First-principles data

YCuSi (space group P63/mmc) by r2SCAN meta-GGA → temperature coefficient of resistivity at 300 K 0.37 % per K, volume resistivity at 77 K 6.2 micro-ohm cm, 8 nm wire resistivity at 300 K along the best of three axes 67 micro-ohm cm, electronic mean free path λ at T = 300 K weighted by contribution to the current 8.5 nm, Drude momentum relaxation time at 300 K 13 fs, κel at 300 K from the Wiedemann–Franz relation 16 W/(m·K)
tungsten cobalt boride W2CoB2 (space group Immm) by PBEsol + SOC → temperature coefficient of resistivity at 300 K 0.43 % per K, volume resistivity at 77 K 1.9 micro-ohm cm, 8 nm wire resistivity at 300 K along the best of three axes 25 micro-ohm cm, electronic mean free path λ at T = 300 K weighted by contribution to the current 6.1 nm, Drude momentum relaxation time at 300 K 15 fs, κel at 300 K from the Wiedemann–Franz relation 37 W/(m·K)
Y2PSe (space group R-3m) by r2SCAN meta-GGA → temperature coefficient of resistivity at 300 K 0.37 % per K, volume resistivity at 77 K 2.5 micro-ohm cm, 8 nm wire resistivity at 300 K along the best of three axes 36 micro-ohm cm, electronic mean free path λ at T = 300 K weighted by contribution to the current 10 nm, Drude momentum relaxation time at 300 K 13 fs, κel at 300 K from the Wiedemann–Franz relation 41 W/(m·K)
GeSbTe3 (space group R3m) by PBEsol + SOC → temperature coefficient of resistivity at 300 K 0.34 % per K, volume resistivity at 77 K 7.1 micro-ohm cm, 8 nm wire resistivity at 300 K along the best of three axes 49 micro-ohm cm, electronic mean free path λ at T = 300 K weighted by contribution to the current 5.0 nm, Drude momentum relaxation time at 300 K 6.5 fs, κel at 300 K from the Wiedemann–Franz relation 22 W/(m·K)
scandium iridium phosphide Sc2Ir5P2 (space group P4/mmm) by r2SCAN meta-GGA → temperature coefficient of resistivity at 300 K 0.38 % per K, volume resistivity at 77 K 3.5 micro-ohm cm, 8 nm wire resistivity at 300 K along the best of three axes 42 micro-ohm cm, electronic mean free path λ at T = 300 K weighted by contribution to the current 9.2 nm, Drude momentum relaxation time at 300 K 18 fs, κel at 300 K from the Wiedemann–Franz relation 30 W/(m·K)
Heusler GaZrNi2 by r2SCAN meta-GGA → temperature coefficient of resistivity at 300 K 0.34 % per K, volume resistivity at 77 K 26 micro-ohm cm, 8 nm wire resistivity at 300 K along the best of three axes 120 micro-ohm cm, electronic mean free path λ at T = 300 K weighted by contribution to the current 1.1 nm, Drude momentum relaxation time at 300 K 2.4 fs, κel at 300 K from the Wiedemann–Franz relation 6.4 W/(m·K)
Zr-Ga compound ZrGa2 (space group Cmmm) by r2SCAN meta-GGA → temperature coefficient of resistivity at 300 K 0.36 % per K, volume resistivity at 77 K 3.2 micro-ohm cm, 8 nm wire resistivity at 300 K along the best of three axes 31 micro-ohm cm, electronic mean free path λ at T = 300 K weighted by contribution to the current 9.4 nm, Drude momentum relaxation time at 300 K 13 fs, κel at 300 K from the Wiedemann–Franz relation 35 W/(m·K)
ErZnGa (space group P63mc) by r2SCAN meta-GGA → temperature coefficient of resistivity at 300 K 0.36 % per K, volume resistivity at 77 K 2.9 micro-ohm cm, 8 nm wire resistivity at 300 K along the best of three axes 42 micro-ohm cm, electronic mean free path λ at T = 300 K weighted by contribution to the current 29 nm, Drude momentum relaxation time at 300 K 41 fs, κel at 300 K from the Wiedemann–Franz relation 43 W/(m·K)